Simulation summary

According to DFT (r2SCAN), the (100) surface of BaNiO2 (Cmcm) (14.1 Å film) has a surface electron affinity of 2.96 eV.
According to hybrid DFT (HSE06), a (100)-oriented orthorhombic Cu3 P1 Se4 surface (Pmn2_1, no. 31) (Cu2Se2-terminated, with CuPSe2 beneath, from the bulk band edges) has a surface electron affinity of 4.92 eV.